DFT results

r2SCAN meta-GGA predicts that a random alloy of Nb<sub>1.25</sub>V<sub>0.75</sub>O<sub>5</sub> (C2/c, no. 15) has a mixing energy of 13.3 meV atom⁻¹, an enthalpic interaction parameter of 0.198 eV per shared site, a ρ<sub>calc</sub> of 4.88 g/cm^3 and a relative volume of mixing ΔV<sub>mix</sub>/V<sub>Vegard</sub> of 0.5 %.